DFT results

Within rev-vdW-DF2, V4Se3S5 [Cm] (remark: another spin order may be lower) is found to have a magnetic moment of 2.90 μB/formula unit.
FePd3Pt4 [#123] was studied in optB88-vdW (remark: another spin order may be lower), where its magnetic moment equals 3.75 μB/formula unit.
Within DFT (r2SCAN), Pt5Si3 [#55] is found to have a magnetic moment of 0.00 μB/formula unit.
AgBaS3Y [#12] was studied in r2SCAN+rVV10, where its magnetic moment equals 0.00 μB/formula unit.
Within r2SCAN+rVV10, Co2O6RbTe [#149] is found to have a magnetic moment of 0.00 μB/formula unit.
LiMn3Pt4Sn4 [P-43m] was studied in r2SCAN+rVV10 (remark: another spin order may be lower), where its magnetic moment equals 11.96 μB/formula unit.
AlC2LiN4 [#12] was studied in hybrid DFT (HSE06), where its magnetic moment equals 0.00 μB/formula unit.
Within DFT (PBE), Cs3F6La [#225] is found to have a magnetic moment of 0.00 μB/formula unit.
KBa3SbTe2 [Cc] was studied in r2SCAN+rVV10, where its magnetic moment equals 0.00 μB/formula unit.
FeIrZn [#63] was studied in DFT (r2SCAN), where its magnetic moment equals 0.00 μB/formula unit.
strontium iron niobate (Sr2FeNbO6) [#65] was studied in r2SCAN+U, where its magnetic moment equals 0.00 μB/formula unit.
Within DFT-LDA, Pt2PuSi2 [#129] (remark: not the ground state) is found to have a magnetic moment of 5.28 μB/formula unit.
Within DFT (r2SCAN), Ca2O6PdZr [#12] is found to have a magnetic moment of 0.00 μB/formula unit.
Within PBE+rVV10L, cubic perovskite barium ruthenate [#221] is found to have a magnetic moment of 1.63 μB/formula unit.
Within DFT (r2SCAN), LiLaSb [F-43m] is found to have a magnetic moment of 0.00 μB/formula unit.
Within DFT (PBE), PtNi3 [Cmmm] is found to have a magnetic moment of 2.29 μB/formula unit.
Bi2NaRb4 [#166] was studied in r2SCAN+rVV10, where its magnetic moment equals 0.00 μB/formula unit.
Gd3UO7 [P-1] was studied in r2SCAN+U, where its magnetic moment equals 8.00 μB/formula unit.
Al2CoHf3Zr3 [#189] was studied in DFT (r2SCAN), where its magnetic moment equals 0.5 μB/formula unit.
Zr3Zn3C [Fd-3m] was studied in DFT (r2SCAN), where its magnetic moment equals 0.00 μB/formula unit.
Mg2MnNi4Sn [#139] was studied in DFT (r2SCAN), where its magnetic moment equals 5.39 μB/formula unit.
Within hybrid DFT (HSE06), Na2Cd3SnO6 [P3112] is found to have a magnetic moment of 0.00 μB/formula unit.
Within DFT (r2SCAN), LaMgSb2 [#129] is found to have a magnetic moment of 0.38 μB/formula unit.
filled skutterudite Fe4LaSb12 was studied in RPBE, where its magnetic moment equals 0.99 μB/formula unit.